eta-Hf3N2 (space group R-3m), partner: GaN(10-10), face: (0 0 1) | r2SCAN+rVV10 with HSE06's edges | Schottky barrier for electrons against GaN(10−10) by r2SCAN+rVV10 with HSE06's edges 1.35 eV | Schottky barrier for holes against GaN(10−10) by r2SCAN+rVV10 with HSE06's edges 1.90 eV